NaCdAs in P-62m / the RPA on a second structure type (on r2SCAN's orbitals) / RPA-calculated relative energy E_rel of the C1_b (half-Heusler) structure -13 meV atom⁻¹